First-principles data

DFT (r2SCAN) predicts that CeIn₄Pd in Cmcm, no. 63 has a DOS at EF of 0.36 per eV per atom.

DFT (r2SCAN) gives Pt in the Al matrix (T = 450 K) a ΔG_seg (bulk → GB) of -0.592 eV, a strongest segregation energy of -0.788 eV and a solute misfit volume of -4.76 Å^3.

DFT (r2SCAN) predicts that Ba2MgPoO6 in Fm-3m has an electric field gradient Vzz at Ba of 0.00 ×10²¹ V/m², an electric field gradient Vzz at Mg of 0.00 ×10²¹ V/m², an electric field gradient Vzz at Po of 0.00 ×10²¹ V/m², an electric field gradient Vzz at O of 11.9 ×10²¹ V/m², an EFG asymmetry parameter η at the O site of 0.00 and an O NQCC (absolute value) of 7.34 MHz.

DFT (r2SCAN) predicts that O₉Sc₄Sr₃ in R3, no. 146 (remark: without LO-TO splitting) has a maximum zone-center phonon frequency (no LO-TO splitting) of 732 cm^-1.

SevenNet-0 (machine-learned potential) predicts that SrNi3 in R-3m has a lowest ω_opt(Γ) (< 0 if imaginary) of 56.97 cm^-1.

r2SCAN+rVV10 predicts that amorphous As15Ge12Se63Te10 (remark: a learned potential made the glass; this method failed its lab check; its conductivities tend to be low) has a kAF (T = 600 K) of 0.136 W/(m·K).

hybrid DFT (HSE06) gives O₆Pb₃Ti in Cmc2₁, no. 36 a theoretical smallest direct gap of 2.15 eV, a theoretical band gap including spin-orbit coupling of 1.93 eV and a theoretical min. direct gap (incl. SOC) of 2.11 eV.

r2SCAN+rVV10 with HSE06 band edges gives Ni_Ga in chalcopyrite In₀.₅Ga₀.₅As (in the growth limit that most favours this defect) a formation energy with the Fermi level at midgap of 1.42 eV.

r2SCAN+rVV10 gives Rb₂S₂SeZr in Cmcm, no. 63 a bulk modulus K of 26 GPa.

DFT (r2SCAN) predicts that AuS₂Ta in P6₃/mmc, no. 194 has an optical absorption per unit volume of a small spherical particle in water between 400 and 700 nm of 11 μm²/μm³ and an optical absorption per unit volume of a small spherical particle in water between 700 and 1350 nm of 2.7 μm²/μm³.

DFT (r2SCAN) predicts that pretulite (scandium(III) phosphate) has an E_form of -3.16 eV atom⁻¹.

DFT (r2SCAN) predicts that Bi₂CSc₂Ti₂ in I4/mmm, no. 139 (remark: metallic, and in good metals electrons carry most of the heat) has a B/G ratio of 1.68, a speed of sound (longitudinal) of 4.30 km/s, a shear wave velocity of 2.47 km/s, a mean sound speed of 2.75 km/s, a Debye temperature (ΘD) of 302 K and a minimum lattice thermal conductivity of 0.70 W/(m·K).

MACE-MPA-0 (machine-learned potential) predicts that AlCa₂Tl₃ in Cm, no. 8 has a bulk modulus K of 33 GPa.

DFT-PBEsol gives Rh₅Zn in P4/mmm, no. 123 (ε_biax = +0.8% in the (001) plane) a lowest ω_opt(Γ) (< 0 if imaginary) of 92.49 cm^-1.

DFT (r2SCAN) predicts that FeLa₂ in Pnma, no. 62 has a magnetic moment per atom of 0.00 μB per atom.

DFT (r2SCAN) predicts that NZP-type O₂₄P₆SrTi₄ has a root-mean-square displacement of oxygen along the c axis at 298 K of 0.104 angstrom and a u_rms of O perpendicular to c at 298 K of 0.103 angstrom.